First-principles data

* ZrRhPdAg (Pmmm): r²SCAN volume of the conventional unit cell (4 atoms) 65.17 Å³
* Ir$_{9}$Nb$_{2}$Ti (P$\bar{3}$m1, no. 164): PET-OMAD-S (machine-learned potential) conventional cell volume 173.3 Å³, number of formula units Z 1
* tetragonal MoSrO$_{4}$: GGA-PBEsol unit cell volume 345.9 Å³, number of formula units Z 4
* PdNaKF$_{4}$ (Fmm2, no. 42): r²SCAN unit-cell volume 446.5 Å³, number of formula units Z 4, volume per atom 15.95 Å³
* GeZrO3 (P4mm): PET-OMAD-S (machine-learned potential) unit-cell volume (5 atoms) 68.89 Å³
* C12H8N2O6S (P21): r2SCAN+rVV10 cell volume (58 atoms) 595.7 Å³
* DyMn₂Ge (Pnma): GGA-PBE unit cell volume 281.4 Å³, number of atoms in the cell 16
* Ni$_{6}$NbSb (P$\bar{6}$m2, no. 187): r²SCAN conventional cell volume 97.92 Å³, number of atoms in the cell 8, volume per atom 12.24 Å³
* GaIn3N3As (P3m1): SCAN conventional cell volume (8 atoms) 136.2 Å³, volume per atom 17.03 Å³
* Co$_{20}$Mn$_{3}$P$_{6}$ (Fm$\bar{3}$m, no. 225): GGA-PBE cell volume V (Z = 4) 1321 Å³
* Ga$_{3}$PAs$_{2}$ (P3m1, no. 156): CHGNet 0.3.0 (machine-learned potential) unit cell volume 135.5 Å³, number of atoms in the cell 6
* AgCoSi$_{2}$ (Pmn2$_{1}$, no. 31): GGA-PBE unit cell volume (8 atoms) 121.4 Å³